Formula  Space group  Theory  Result  expt.
Sc3GaO6  Cmc21  DFT (r2SCAN)  refractive index for light polarized along the a axis 2.087; refractive index nb (E ∥ b) 2.070; index of refraction for c-polarized light 2.121  -
strontium hexaluminate (SrAl12O19)  P63mc  DFT (r2SCAN)  n (E ⊥ c) 1.757; index of refraction for c-polarized light 1.751  SrAl12O19 (P63/mmc): refractive index 1.702 (at 589 nm, in the basal plane), refractive index 1.694 (at 589 nm, along c)